RhIrIn2 (space group P4/mmm, #123) by r2SCAN -> number of 4d electrons per rhodium atom in filled states 8.5, occupied Rh 4d band center relative to the Fermi level -2.51 eV, number of 5d electrons per iridium atom in filled states 8.2, occupied Ir 5d band center relative to the Fermi level -2.89 eV, number of 5s electrons per indium atom in filled states 0.9, occupied In 5s band center relative to the Fermi level -7.26 eV
Hf2ON2 (space group P1, #1) by r2SCAN -> number of 5d electrons per hafnium atom in filled states 1.9, centre of gravity of the occupied Hf 5d states with respect to the top of the valence band -3.37 eV, number of 2p electrons per oxygen atom in filled states 5.0, centre of gravity of the occupied O 2p states with respect to the top of the valence band -4.16 eV, number of 2p electrons per nitrogen atom in filled states 4.2, centre of gravity of the occupied N 2p states with respect to the top of the valence band -2.21 eV
Sm2Cr2C3 (space group C2/m, #12) by r2SCAN -> number of 5d electrons per samarium atom in filled states 2.1, number of 3d electrons per chromium atom in filled states 5.0, occupied Cr 3d band center relative to the Fermi level -2.72 eV, number of 2p electrons per carbon atom in filled states 3.2, occupied C 2p band center relative to the Fermi level -3.52 eV
LaScTeO6 (space group P-31c) by r2SCAN -> number of 5s electrons per tellurium atom in filled states 0.7, centre of gravity of the occupied Te 5s states with respect to the top of the valence band -8.51 eV, number of 5p electrons per tellurium atom in filled states 1.2, centre of gravity of the occupied Te 5p states with respect to the top of the valence band -4.71 eV, number of 2p electrons per oxygen atom in filled states 4.9, centre of gravity of the occupied O 2p states with respect to the top of the valence band -1.77 eV
LaZn9In2 (space group R-3m, #166) by r2SCAN -> number of 5d electrons per lanthanum atom in filled states 3.1, occupied La 5d band center relative to the Fermi level -2.80 eV, number of 4f electrons per lanthanum atom in filled states 0.2, occupied La 4f band center relative to the Fermi level -1.64 eV, number of 3d electrons per zinc atom in filled states 10, occupied Zn 3d band center relative to the Fermi level -7.97 eV
LiIr (space group P-6m2, #187) by r2SCAN -> number of 5d electrons per iridium atom in filled states 8.1, occupied Ir 5d band center relative to the Fermi level -2.90 eV
NaAgGaF6 (space group P4_2nm, #102) by r2SCAN -> number of 4d electrons per silver atom in filled states 9.3, centre of gravity of the occupied Ag 4d states with respect to the top of the valence band -2.33 eV, number of 4s electrons per gallium atom in filled states 0.4, centre of gravity of the occupied Ga 4s states with respect to the top of the valence band -6.29 eV, number of 4p electrons per gallium atom in filled states 0.5, centre of gravity of the occupied Ga 4p states with respect to the top of the valence band -4.22 eV
TlCo2PaO6 (space group Cmcm) by r²SCAN+U -> number of 6d electrons per protactinium atom in filled states 1.6, centre of gravity of the occupied Pa 6d states with respect to the top of the valence band -3.16 eV, number of 5f electrons per protactinium atom in filled states 1.5, centre of gravity of the occupied Pa 5f states with respect to the top of the valence band -1.79 eV, number of 2p electrons per oxygen atom in filled states 4.8, centre of gravity of the occupied O 2p states with respect to the top of the valence band -2.16 eV
Ce2Rh2Ga (space group P-1, #2) by r2SCAN -> number of 4s electrons per gallium atom in filled states 1.1, occupied Ga 4s band center relative to the Fermi level -6.84 eV, number of 4p electrons per gallium atom in filled states 2.0, occupied Ga 4p band center relative to the Fermi level -2.50 eV
Li4CuZnGa2 (space group P-4m2, #115) by r2SCAN -> number of 4p electrons per gallium atom in filled states 3.2, occupied Ga 4p band center relative to the Fermi level -2.13 eV
LaPdAl (space group Pbcm, #57) by r2SCAN -> number of 3p electrons per aluminum atom in filled states 2.1, occupied Al 3p band center relative to the Fermi level -2.60 eV
Zr3Co8Ir (space group R3m, #160) by r2SCAN -> number of 4d electrons per zirconium atom in filled states 3.2, occupied Zr 4d band center relative to the Fermi level -2.74 eV, number of 3d electrons per cobalt atom in filled states 7.8, occupied Co 3d band center relative to the Fermi level -2.68 eV, number of 5d electrons per iridium atom in filled states 8.1, occupied Ir 5d band center relative to the Fermi level -2.87 eV
Fr3CuF6 (space group P-1) by r2SCAN -> number of 3d electrons per copper atom in filled states 8.7, centre of gravity of the occupied Cu 3d states with respect to the top of the valence band -2.95 eV, number of 2p electrons per fluorine atom in filled states 5.7, centre of gravity of the occupied F 2p states with respect to the top of the valence band -1.67 eV
Sc2Ru2Ga (space group P4/mbm, #127) by r2SCAN -> number of 4p electrons per gallium atom in filled states 2.3, occupied Ga 4p band center relative to the Fermi level -3.09 eV
Cr4Rh7Pt (space group P-1, #2) by r2SCAN -> number of 3d electrons per chromium atom in filled states 4.9, occupied Cr 3d band center relative to the Fermi level -2.06 eV, number of 4d electrons per rhodium atom in filled states 8.2, occupied Rh 4d band center relative to the Fermi level -2.91 eV, number of 5d electrons per platinum atom in filled states 8.9, occupied Pt 5d band center relative to the Fermi level -3.95 eV
LaYPd5Ga2 (space group P4/mmm, #123) by r2SCAN -> number of 4d electrons per palladium atom in filled states 9.3, occupied Pd 4d band center relative to the Fermi level -3.20 eV, number of 4s electrons per gallium atom in filled states 1.1, occupied Ga 4s band center relative to the Fermi level -7.27 eV, number of 4p electrons per gallium atom in filled states 2.4, occupied Ga 4p band center relative to the Fermi level -2.99 eV
Fr2Hg3Po2 (space group C2/m, #12) by r²SCAN+rVV10 -> number of 5d electrons per mercury atom in filled states 10, occupied Hg 5d band center relative to the Fermi level -7.00 eV, number of 6p electrons per polonium atom in filled states 5.0, occupied Po 6p band center relative to the Fermi level -1.60 eV
C4H5N2SCl (space group Cmcm, #63) by r²SCAN+rVV10 -> number of 2p electrons per carbon atom in filled states 2.5, centre of gravity of the occupied C 2p states with respect to the top of the valence band -5.89 eV, number of 1s electrons per hydrogen atom in filled states 0.6, centre of gravity of the occupied H 1s states with respect to the top of the valence band -6.89 eV, number of 2p electrons per nitrogen atom in filled states 3.3, centre of gravity of the occupied N 2p states with respect to the top of the valence band -6.78 eV
Cu3AsSe4 (space group P-43m, #215) by r2SCAN -> number of 3d electrons per copper atom in filled states 9.7, occupied Cu 3d band center relative to the Fermi level -2.39 eV, number of 4s electrons per arsenic atom in filled states 1.7, occupied As 4s band center relative to the Fermi level -11.90 eV, number of 4p electrons per arsenic atom in filled states 2.8, number of 4p electrons per selenium atom in filled states 4.6
PuBrCl (space group P3m1, #156) by r²SCAN+rVV10 -> number of 6d electrons per plutonium atom in filled states 1.7, number of 5f electrons per plutonium atom in filled states 5.7, occupied Pu 5f band center relative to the Fermi level -1.17 eV, number of 4p electrons per bromine atom in filled states 5.1, occupied Br 4p band center relative to the Fermi level -4.78 eV, number of 3p electrons per chlorine atom in filled states 5.2
BaY4Ag5 (space group P4/mmm, #123) by r2SCAN -> number of 5p electrons per barium atom in filled states 6.0, occupied Ba 5p band center relative to the Fermi level -14.20 eV, number of 4d electrons per yttrium atom in filled states 2.2, occupied Y 4d band center relative to the Fermi level -1.87 eV, number of 4d electrons per silver atom in filled states 9.8, occupied Ag 4d band center relative to the Fermi level -5.15 eV
IBr (space group Cmcm, #63) by r²SCAN+rVV10 -> number of 5p electrons per iodine atom in filled states 4.8, centre of gravity of the occupied I 5p states with respect to the top of the valence band -1.63 eV, number of 4p electrons per bromine atom in filled states 5.1, centre of gravity of the occupied Br 4p states with respect to the top of the valence band -2.61 eV
Ba2CuMnAl2F14 (space group C2/c, #15) by r²SCAN+U -> number of 3p electrons per aluminum atom in filled states 0.5, centre of gravity of the occupied Al 3p states with respect to the top of the valence band -5.34 eV, number of 2p electrons per fluorine atom in filled states 5.7, centre of gravity of the occupied F 2p states with respect to the top of the valence band -4.00 eV
Ag6BrCl5 (space group P3m1) by r²SCAN+rVV10 -> number of 4d electrons per silver atom in filled states 9.9, centre of gravity of the occupied Ag 4d states with respect to the top of the valence band -2.25 eV, number of 4p electrons per bromine atom in filled states 5.5, centre of gravity of the occupied Br 4p states with respect to the top of the valence band -3.23 eV, number of 3p electrons per chlorine atom in filled states 5.6, centre of gravity of the occupied Cl 3p states with respect to the top of the valence band -3.29 eV